DFT results

Bi3Te2Se (P-3m1) by r²SCAN+rVV10 → absorptive part of the interband relative permittivity at 0.5 eV 18, absorptive part of the interband relative permittivity at 0.75 eV 16, absorptive part of the interband relative permittivity at 1 eV 16, absorptive part of the interband relative permittivity at 1.25 eV 18, absorptive part of the interband relative permittivity at 1.5 eV 23, absorptive part of the interband relative permittivity at 2 eV 46
CaRuIn4 (Pmma) by r2SCAN → Ca-site Vzz -2.52 ×10²¹ V/m², asymmetry parameter of the electric field gradient at Ca 0.75, magnitude of CQ(Ca) 2.48 MHz, highest pure quadrupole resonance frequency of calcium 0.500 MHz, Ru-site Vzz 4.24 ×10²¹ V/m², asymmetry parameter of the electric field gradient at Ru 0.20
wurtz-stannite copper zinc silicon sulfide by r²SCAN0 → computed minimum direct band gap 3.688 eV [measured: smallest direct gap = 3.48 eV (wurtz-stannite, single crystal, E parallel to c, extrapolated to 0 K, piezoreflectance)]
MnP2O7 (P-1), 300 K by r²SCAN+U → lattice heat conductivity 8.0 W/(m·K), lattice thermal conductivity without isotope scattering 8.0 W/(m·K), κph with boundary scattering for 100 nm grains 5.7 W/(m·K), lattice thermal diffusivity (D_lat) 3.7 mm²/s, volumetric specific heat at constant volume 2.15 MJ/(m³ K), heat-capacity-weighted anharmonic linewidth-to-frequency ratio in percent 1.1
AgCuZnSiSe4 (I-4) by LDA → lowest zone-centre optic mode frequency (negative when imaginary) 46.65 cm^-1
Y2NbRu3 (Cmmm) by r2SCAN → ⟨ε2^inter⟩ (800–2500 nm) 28
cubic ZrMo2(110) on top of orthorhombic In4Te3(010) by r²SCAN+rVV10 (remark: this method failed a lab check: work of separation) → W_sep 2.44 J m-2
Ca2Ni3Sn5 (Ibam) by r2SCAN → D(EF) with spin-orbit interaction 0.38 per eV per atom